Computed values

tetragonal CoNi9Pt2 (No. 123)
functional: GGA-PBEsol
volume of the unit cell: 134.9 Å³
number of atoms in the cell: 12

rhombohedral CdMg3O4 (No. 166)
functional: PET-OMAD-S (machine-learned potential)
cell volume V (hexagonal axes): 246.3 Å³
number of formula units Z: 3

tetragonal Ge3Mn5N8 (No. 81)
functional: r2SCAN meta-GGA
unit cell volume: 185.1 Å³
number of formula units Z: 1
volume per atom: 11.57 Å³

monoclinic Cs3Cu2P2Rb (No. 6)
functional: GGA-PBEsol
cell volume (8 atoms): 244.4 Å³

monoclinic F7MnPd2 (No. 4)
functional: r²SCAN+U
unit cell volume (20 atoms): 262.6 Å³
volume per atom: 13.13 Å³

Li3YP2 (P-3m1)
functional: PET-OMAD-S (machine-learned potential)
unit cell volume (Z = 1): 93.60 Å³

Heusler TiFe2Sn (Fm-3m)
functional: SG4
volume of the unit cell: 212.3 Å³
number of atoms in the cell: 16

orthorhombic MoNbTaW (No. 35)
functional: r2SCAN meta-GGA
unit-cell volume (8 atoms): 133.7 Å³

tetragonal AlGaSe2 (No. 140)
functional: PET-MAD-S 1.6 (machine-learned potential)
unit-cell volume: 385.1 Å³
number of formula units Z: 4

trigonal BiN2V6 (No. 149)
functional: DFT-LDA
unit cell volume (Z = 1): 117.6 Å³
volume per atom: 13.07 Å³

LBO (LBO)
functional: GGA-PBE
volume of the conventional unit cell (36 atoms): 331.2 Å³

CuGeAsTe (Pmn21)
functional: r²SCAN+rVV10
cell volume V: 192.0 Å³
number of atoms in the cell: 8